DFT results

Sn3STe3Se2 (space group P1) by DFT (LDA) → unit cell volume 239.0 Å³, number of formula units Z 1
cubic ZrN by DFT (PBE) → unit cell volume (8 atoms) 98.12 Å³
Al1 Lu2 O6 Y1 (space group R-3, no. 148) by SevenNet-0 (machine-learned potential) → cell volume V (hexagonal axes, Z = 3) 379.4 Å³, volume per atom 12.65 Å³
Ag$_{3}$KS$_{2}$ (space group P$\bar{3}$m1) by DFT (r2SCAN) → cell volume V (Z = 1) 164.5 Å³, volume per atom 27.42 Å³
Ga$_{3}$ZnCo$_{4}$ (space group P4/mmm) by DFT (PBEsol) → volume of the conventional unit cell 91.18 Å³, number of formula units Z 1
Ni$_{4}$Pt$_{3}$Co (space group P4/mmm) by DFT (PBEsol) → unit cell volume 98.19 Å³, number of formula units Z 1
W$_{5}$Nb$_{2}$Ta (space group Fmmm) by DFT (r2SCAN) → unit cell volume (Z = 4) 530.6 Å³
Lu$_{3}$SeI$_{7}$ (space group P3m1) by rev-vdW-DF2 → cell volume V (Z = 1) 414.7 Å³
BaAg2Ga (space group R-3m) by optB86b-vdW → cell volume (hexagonal axes) 311.8 Å³, number of atoms in the cell 12, volume per atom 25.99 Å³
CuRu$_{2}$Ti$_{3}$ (space group P4/mmm) by DFT (PBEsol) → unit cell volume 84.51 Å³, number of formula units Z 1
RbSiH$_{3}$ (space group P2$_{1}$/m) by DFT (r2SCAN) → conventional cell volume (10 atoms) 183.1 Å³
paramontroseite VO$_{2}$ by DFT (r2SCAN) → unit cell volume 126.6 Å³, number of atoms in the cell 12
NdN (space group Fm-3m) by SCAN → volume of the unit cell 136.3 Å³, number of atoms in the cell 8
TlNa$_{4}$I$_{5}$ (space group Immm) by DFT (r2SCAN) → unit cell volume 721.7 Å³, number of formula units Z 2
MnS$_{2}$ (space group R$\bar{3}$m) by DFT (LDA) (remark: doubtful: it relaxed to a cell whose proportions differ from the given one's by over 8%) → cell volume V (hexagonal axes, Z = 3) 157.7 Å³
Sn2Sc2Te5 (space group P-3m1) by DFT (LDA) → unit cell volume 265.3 Å³, number of atoms in the cell 9
V$_{2}$Ni (space group Fm$\bar{3}$m) by AM05 → unit cell volume (Z = 4) 167.1 Å³, volume per atom 13.92 Å³
K8Pb2O7(O2) (space group P1) by DFT (r2SCAN) → unit cell volume 383.2 Å³, number of formula units Z 1
Al$_{5}$As$_{2}$Sb$_{3}$ (space group R$\bar{3}$m) by PET-OMat-S (machine-learned potential) → volume of the conventional unit cell (hexagonal axes) 649.4 Å³, number of atoms in the cell 30
CaHf7O15 (space group P1) by DFT (r2SCAN) → cell volume V (46 atoms) 536.8 Å³
Ga$_{6}$Sb$_{3}$Se$_{2}$S (space group C2/m) by SG4 → unit cell volume (24 atoms) 500.8 Å³
Al$_{2}$ZnSiN$_{4}$ (space group Pmn2$_{1}$) by DFT (r2SCAN) → cell volume (16 atoms) 165.6 Å³, volume per atom 10.35 Å³
La3CSn (space group Pm-3m) by MS1 → unit cell volume (Z = 1) 140.6 Å³
Cr$_{2}$BiAgO$_{8}$ (space group I$\bar{4}$) by HSE06+D3 → unit-cell volume (24 atoms) 294.0 Å³